{"formula": "Mg2ZnF6", "sg": "Pnnm", "case": "at 300 K", "xc": "r2SCAN", "lattice thermal conductivity [W/(m K)]": 6.8, "isotopically pure lattice thermal conductivity [W/(m K)]": 6.9, "lattice thermal conductivity in 100 nm grains [W/(m K)]": 5.0, "lattice thermal diffusivity [mm²/s]": 2.3, "isochoric heat capacity [MJ/(m³ K)]": 2.98, "heat capacity weighted anharmonic linewidth percent of frequency": 2.0}
{"formula": "calcium ferrite-type CaAl2O4", "sg": "Pnma", "case": "at 300 K", "xc": "r2SCAN", "lattice thermal conductivity [W/(m K)]": 14, "isotopically pure lattice thermal conductivity [W/(m K)]": 14, "lattice thermal conductivity in 100 nm grains [W/(m K)]": 11, "lattice thermal diffusivity [mm²/s]": 4.7, "isochoric heat capacity [MJ/(m³ K)]": 3.05, "heat capacity weighted anharmonic linewidth percent of frequency": 1.0}
{"formula": "tetragonal Sr2OTe", "sg": "#129", "case": "evaluated at temperature T = 600 K", "xc": "r2SCAN+rVV10", "lattice thermal conductivity (a) [W/(m K)]": 2.5, "lattice thermal conductivity (b) [W/(m K)]": 2.5, "lattice thermal conductivity (c) [W/(m K)]": 1.6}
{"formula": "monoclinic Pt2IrO6", "sg": "#12", "case": "evaluated at temperature T = 600 K", "xc": "r2SCAN+rVV10", "lattice thermal conductivity [W/(m K)]": 46, "isotopically pure lattice thermal conductivity [W/(m K)]": 46, "lattice thermal conductivity in 100 nm grains [W/(m K)]": 28, "lattice thermal diffusivity [mm²/s]": 14, "isochoric heat capacity [MJ/(m³ K)]": 3.22, "heat capacity weighted anharmonic linewidth percent of frequency": 0.67}
{"formula": "triclinic LiCdBO3", "sg": "#2", "case": "evaluated at temperature T = 600 K", "xc": "r2SCAN", "lattice thermal conductivity (a) [W/(m K)]": 2.9, "lattice thermal conductivity (b) [W/(m K)]": 3.3, "lattice thermal conductivity (c) [W/(m K)]": 2.5}
{"formula": "Sr4FePtO8", "sg": "Cmmm", "case": "at 300 K", "xc": "r2SCAN+U", "lattice thermal conductivity (a) [W/(m K)]": 3.0, "lattice thermal conductivity (b) [W/(m K)]": 2.9, "lattice thermal conductivity (c) [W/(m K)]": 3.1}
{"formula": "scheelite CaCrO4", "case": "evaluated at temperature T = 600 K", "xc": "r2SCAN", "lattice thermal conductivity (a) [W/(m K)]": 2.2, "lattice thermal conductivity (b) [W/(m K)]": 2.2, "lattice thermal conductivity (c) [W/(m K)]": 1.6}
{"formula": "rhombohedral MgMnF6", "sg": "#148", "case": "evaluated at temperature T = 300 K", "xc": "r2SCAN+U", "lattice thermal conductivity [W/(m K)]": 8.5, "isotopically pure lattice thermal conductivity [W/(m K)]": 8.5, "lattice thermal conductivity in 100 nm grains [W/(m K)]": 6.3, "lattice thermal diffusivity [mm²/s]": 3.0, "isochoric heat capacity [MJ/(m³ K)]": 2.78, "heat capacity weighted anharmonic linewidth percent of frequency": 2.0}
{"formula": "orthorhombic Li5AlO4", "sg": "#59", "case": "evaluated at temperature T = 300 K", "xc": "r2SCAN", "lattice thermal conductivity (a) [W/(m K)]": 10, "lattice thermal conductivity (b) [W/(m K)]": 7.7, "lattice thermal conductivity (c) [W/(m K)]": 9.1}
{"formula": "CaBiO3", "sg": "R3", "case": "at 300 K", "xc": "r2SCAN", "lattice thermal conductivity (a) [W/(m K)]": 3.8, "lattice thermal conductivity (b) [W/(m K)]": 3.8, "lattice thermal conductivity (c) [W/(m K)]": 3.4}
{"formula": "Ba3MoO6", "sg": "R-3", "case": "at 300 K", "xc": "r2SCAN", "lattice thermal conductivity [W/(m K)]": 2.6, "isotopically pure lattice thermal conductivity [W/(m K)]": 2.6, "lattice thermal conductivity in 100 nm grains [W/(m K)]": 1.8, "lattice thermal diffusivity [mm²/s]": 1.4, "isochoric heat capacity [MJ/(m³ K)]": 1.89, "heat capacity weighted anharmonic linewidth percent of frequency": 3.8}
{"formula": "rhombohedral Ca3ZnMnO6", "sg": "#167", "case": "evaluated at temperature T = 300 K", "xc": "r2SCAN+U", "lattice thermal conductivity (a) [W/(m K)]": 2.9, "lattice thermal conductivity (b) [W/(m K)]": 2.9, "lattice thermal conductivity (c) [W/(m K)]": 5.2}
{"formula": "cubic Y2Ni2O7", "sg": "#227", "case": "evaluated at temperature T = 300 K", "xc": "r2SCAN+U", "lattice thermal conductivity [W/(m K)]": 11, "isotopically pure lattice thermal conductivity [W/(m K)]": 11, "lattice thermal conductivity in 100 nm grains [W/(m K)]": 5.9, "lattice thermal diffusivity [mm²/s]": 3.8, "isochoric heat capacity [MJ/(m³ K)]": 2.85, "heat capacity weighted anharmonic linewidth percent of frequency": 1.5}
{"formula": "rhombohedral ScAlO3", "sg": "#148", "case": "evaluated at temperature T = 300 K", "xc": "r2SCAN", "lattice thermal conductivity (a) [W/(m K)]": 15, "lattice thermal conductivity (b) [W/(m K)]": 15, "lattice thermal conductivity (c) [W/(m K)]": 16}
{"formula": "monoclinic PbO2", "sg": "#12", "case": "evaluated at temperature T = 300 K", "xc": "r2SCAN", "lattice thermal conductivity [W/(m K)]": 8.8, "isotopically pure lattice thermal conductivity [W/(m K)]": 8.8, "lattice thermal conductivity in 100 nm grains [W/(m K)]": 5.6, "lattice thermal diffusivity [mm²/s]": 3.8, "isochoric heat capacity [MJ/(m³ K)]": 2.30, "heat capacity weighted anharmonic linewidth percent of frequency": 1.7}
{"formula": "orthorhombic Sr2GaSbSe5", "sg": "#36", "case": "evaluated at temperature T = 600 K", "xc": "r2SCAN+rVV10", "lattice thermal conductivity (a) [W/(m K)]": 1.1, "lattice thermal conductivity (b) [W/(m K)]": 0.44, "lattice thermal conductivity (c) [W/(m K)]": 0.51}